Crystal & Symmetry & Theory & avg. distance from Te to its 2 NNs [Å] & avg. distance from Se to its 2 NNs [Å] \\
\hline
Sr$_2$As$_2$O$_2$TeSe$_2$ & C2/m & r²SCAN & 2.966 & 2.722 \\